With r²SCAN+rVV10, we obtain for Bi3 N3 Sr11 Te2 [P4/mmm] a conventional cell volume (19 atoms) of 584.8 Å³.